Calculated properties

When orthorhombic ZnGeO₃ (space group Amm2, no. 38) is calculated with DFT-PBEsol, the unit cell volume is 142.6 Å³ and the number of atoms in the cell is 10.
When trigonal Zn₆IrCa₂ (space group P3̄m1, no. 164) is calculated with DFT-PBEsol, the volume of the unit cell (9 atoms) is 155.4 Å³.
We ran DFT-PBEsol on rhombohedral MoB₂ and found that its volume of the conventional unit cell (hexagonal axes, 18 atoms) is 162.1 Å³.
When Sn7Si3 (space group R3m) is calculated with DFT-PBEsol, the cell volume V (hexagonal axes, 30 atoms) is 898.9 Å³.
We ran DFT-PBEsol on tetragonal SnPd₇Ge₂ (space group I4/mmm, no. 139) and found that its unit cell volume (Z = 2) is 317.8 Å³ and its volume per atom is 15.89 Å³.
When tetragonal ZnCdS₂ (space group P4̄m2, no. 115) is calculated with PET-OMAD-S (machine-learned potential), the unit-cell volume is 87.35 Å³, the number of formula units Z is 1 and the volume per atom is 21.84 Å³.
We ran optPBE-vdW on ilmenite-type MgGeO₃ (space group R3̄, no. 148) and found that its volume of the conventional unit cell (hexagonal axes) is 302.2 Å³ and its number of formula units Z is 6.
When tetragonal GaTlF₄ (space group I4̄m2, no. 119) is calculated with DFT (LDA), the volume of the conventional unit cell (12 atoms) is 189.2 Å³.